Computed values

| Crystal | Symmetry | Theory | Vibrational free energy F_vib at T = 50 K [meV atom⁻¹] | Vibrational free energy F_vib at T = 100 K [meV atom⁻¹] | Vibrational free energy F_vib at T = 200 K [meV atom⁻¹] | Vibrational free energy F_vib at T = 298 K [meV atom⁻¹] | Vibrational free energy F_vib at T = 600 K [meV atom⁻¹] | Vibrational free energy F_vib at T = 1000 K [meV atom⁻¹] |
|---|---|---|---|---|---|---|---|---|
| Na4MgGe2Se6 | C2 | r²SCAN | 26 | 21 | -1 | -35 | -182 | -436 |
| Ag3Er2CsTe5 | Cmcm | r2SCAN+rVV10 | 15 | 6 | -28 | -73 | -256 | -559 |